DFT results

We ran PBEsol on fcc copper and found that its macroscopic Grüneisen parameter at room temperature is 2.052. Experiment gives it a Grüneisen parameter of 1.96 (fcc).
When zinc-blende gallium monophosphide (2 GPa) is calculated with PBEsol (remark: doubtful), the macroscopic Grüneisen parameter at room temperature is 0.633. Measurements on GaP (F-43m) at ambient pressure find a Grüneisen parameter of 0.76 (high-temperature value, thermal expansion).